Simulation summary

Fm-3m Au(110) on F-43m ZnSe(110)
functional: r2SCAN+rVV10 with HSE06 band edges
remark: this method failed a lab check: a barrier's change between two metals on one substrate
n-SBH: 1.17 eV
p-SBH: 1.17 eV
experiment: Au on ZnSe: Schottky barrier for electrons 1.36 eV (298 K, vacuum-cleaved surface, photoresponse), Schottky barrier for holes 1.34 eV (interface Fermi level above valence band maximum)

MnC10O2N8H8 (P-1)
functional: r2SCAN+rVV10
elastic modulus c11: 20.1 GPa
elastic modulus c12: 9.4 GPa
elastic modulus c13: 16.8 GPa
elastic modulus c22: 21.4 GPa
elastic modulus c23: 20.2 GPa
elastic modulus c33: 88.2 GPa